Simulation summary

ilmenite-type ZnTiO3 (R-3) was studied in HISS, where its calculated Eg (direct) equals 5.556 eV. In experiments on it, the band gap is 3.06 eV.

Within r2SCAN, tetragonal Sc4Ru3Si (P4/mmm) is found to have a D(EF) of 0.50 per eV per atom.

The (20-1) surface of ZnNbO3F (C2/m) (ending in F over Zn and 2 O) was studied in r2SCAN, where its calculated energy gap at the surface equals 4.05 eV.

Within r2SCAN, tetragonal Mg2Ir2P (P4/mbm) is found to have a density of electronic states g(E) within roughly 0.2 eV on either side of the Fermi level of 0.513 states/eV per atom.

Within PET-OMat-S (machine-learned potential), tetragonal Ta2W2Co (I4/mmm) (remark: not the ground state) is found to have a lowest optical-branch frequency at the BZ center (negative for an imaginary mode) of 82.71 1/cm.

Within r2SCAN, rhombohedral Co6Ir (R-3) is found to have a mass density of 11.22 g cm⁻³, a cohesive energy per atom of 5.06 eV per atom and a D(EF) of 0.65 per eV per atom.

BeHgS2 (P-4m2) was studied in PBEsol, where its mean κ_lat (T = 300 K) equals 5.153 W m⁻¹ K⁻¹, its in-plane (⊥ c) lattice thermal conductivity at 300 K equals 6.498 W m⁻¹ K⁻¹ and its average lattice thermal conductivity of the isotopically pure crystal at 300 K equals 5.192 W m⁻¹ K⁻¹.

Within r2SCAN, rhombohedral Co2PtSi4 (R-3m) is found to have a calculated energy band gap of 0.00 eV.

tetragonal FeRhPdMn (I-4m2) was studied in PET-OMat-S (machine-learned potential) (remark: doubtful: it relaxed to a cell whose proportions differ from the given one's by over 8%), where its E_form equals -0.08 eV per atom.

hexagonal CaCdSn (P-62m) was studied in HSE06 + SOC, where its undoped a-axis Seebeck coefficient at 300 K equals -100 uV/K, its undoped a-axis Seebeck coefficient at 600 K equals -114 uV/K, its undoped a-axis Seebeck coefficient at 900 K equals -108 uV/K, its Seebeck tensor component Scc at 300 K without doping equals -25 uV/K, its Seebeck tensor component Scc at 600 K without doping equals -34 uV/K and its Seebeck tensor component Scc at 900 K without doping equals -40 uV/K.

tetragonal Ni4SnSb (P4mm) was studied in r2SCAN, where its V/N equals 14.2 Å3/atom.

rhombohedral Co3CuAl3 (R3m) was studied in PET-OMat-S (machine-learned potential) (remark: without LO-TO splitting), where its ω_max(Γ) equals 363 1/cm.

Within r2SCAN, YNiPdGe2 (I-4m2) is found to have an imaginary part of the dielectric constant due to interband transitions at 0.5 eV of 48, an imaginary part of the dielectric constant due to interband transitions at 0.75 eV of 35, an imaginary part of the dielectric constant due to interband transitions at 1 eV of 22, an imaginary part of the dielectric constant due to interband transitions at 1.25 eV of 15, an imaginary part of the dielectric constant due to interband transitions at 1.5 eV of 11 and an imaginary part of the dielectric constant due to interband transitions at 2 eV of 9.4.

rhombohedral TlGaF6 (R-3) (on the lattice of InGaF6) was studied in HSE06, where its calculated energy band gap equals 5.01 eV.

CB electrons in rhombohedral Pb2ZrTiO6 (PZT 50/50) (R3m) was studied in HSE06 + SOC, where its max. power factor/τ (Seebeck magnitude ≥ 100 μV/K, T = 300 K) equals 8.8 ×10¹⁰ W/(m K² s).

a (010)-oriented monoclinic In2GaP2Sb surface (Cm) (6.3 Å film) was studied in r2SCAN, where its surface energy equals 0.62 J m⁻².

tetragonal NbCo2Ni (P4/mmm) was studied in WC, where its density of electronic states g(E) within roughly 0.2 eV on either side of the Fermi level equals 0.653 states/eV per atom, its mean magnitude of the group velocity on the Fermi surface equals 2.421 10⁵ m/s, its spin polarization near EF equals -54.02 % and its maximum atom-resolved spin moment equals 0.405 Bohr magnetons.

Within r2SCAN+rVV10, orthorhombic Ca2ScGaTe5 (Cmc21) is found to have a ΔE_hull of 53 meV per atom, a cohesive energy per atom of 4.00 eV per atom, a mass density of 5.15 g cm⁻³ and a formation enthalpy with spin-orbit coupling of -1.305 eV per atom.

rhombohedral AlSiS (R-3m) was studied in r2SCAN+D4, where its magnetization M equals 0.00 μB/atom.

Within HSE06, Zr replacing Hf next to Al replacing Hf (ZrHf–AlHf) in monoclinic hafnia is found to have a (0/-1) defect level above the top of the valence band of 0.82 eV and a (0/-1) defect level below the bottom of the conduction band of 4.87 eV.

Ca3VN3 (Cmcm) was studied in r2SCAN, where its electron DOS effective mass equals 1.7 m₀, its effective density of states in the conduction band at 300 K equals 5.6e+19 cm^-3, its gap to the next-higher conduction band equals 0.11 eV, its effective hole mass equals 1.4 m₀, its hole DOS effective mass equals 10 m₀ and its VB effective density of states at 300 K equals 8.1e+20 cm^-3.

monoclinic PaSBr3 (C2/m) was studied in r2SCAN+rVV10, where its hole DOS effective mass equals 4.3 m₀, its VB effective density of states at 300 K equals 2.2e+20 cm^-3 and its E(VB) − E(VB−1) equals 0.00 eV.

Zr replacing La (ZrLa) in tetragonal BaLa2Sc2O7 (P42/mnm) was studied in HSE06, where its (+1/-1) defect level above the top of the valence band equals 4.91 eV and its (+1/-1) defect level below the bottom of the conduction band equals 0.42 eV.

monoclinic Sr2BiFeO6 (P21/c) was studied in r2SCAN+U, where its K/μ equals 2.03, its vl equals 6.00 km/s, its sound velocity vT (shear mode) equals 3.27 km/s, its Debye-averaged speed of sound equals 3.65 km/s, its Debye temperature θD equals 459 K and its glass limit of κ_lat equals 1.2 W m⁻¹ K⁻¹.